orthorhombic HfTiSi₂ (Pmn2₁) by PET-OMat-S (machine-learned potential) => volume of the unit cell 128.5 Å³, number of formula units Z 2, volume per atom 16.07 Å³
tetragonal ScAgCr₂O₈ (I-4m2) by DFT-r2SCAN => unit cell volume 296.0 Å³, number of formula units Z 2, volume per atom 12.33 Å³
orthorhombic NaCoPdO₄ (Imma) by DFT-r2SCAN => cell volume V 307.4 Å³, number of atoms in the cell 28, volume per atom 10.98 Å³
PbCrO4 (P21/c) by PBEsol, at 300 K with vibrations, on the crystal relaxed again in that => volume of the conventional unit cell 354.5 Å³, number of formula units Z 4, volume per atom 14.77 Å³
cubic Ti₃Sb (Pm-3n) by PET-OMAD-S (machine-learned potential) => unit-cell volume 136.7 Å³, number of formula units Z 2
orthorhombic Al₂W₃O₁₂ (Pbcn) by LAK => unit cell volume 1051 Å³, number of atoms in the cell 68
monoclinic Zr₇PtSi₈ (Cm) by DFT-r2SCAN => cell volume V (Z = 2) 563.2 Å³
zinc-blende AlP (F-43m) by DFT-PBEsol => conventional cell volume (Z = 4) 163.7 Å³, volume per atom 20.46 Å³